NiAs-type SnCu (+2% uniaxial strain parallel to [0001]) was studied in SevenNet-0 (machine-learned potential), where its E(ε) − E(0) equals 1.719 meV/atom and its uniaxial stress σ (positive in tension) equals 1.457 GPa.

Within PET-MAD-S 1.6 (machine-learned potential), layered alpha-lithium aluminum oxide (+1.12% [0001]/[1-100] shear strain) is found to have an E(ε) − E(0) of 0.220 meV/atom and a shearing stress of 0.831 GPa.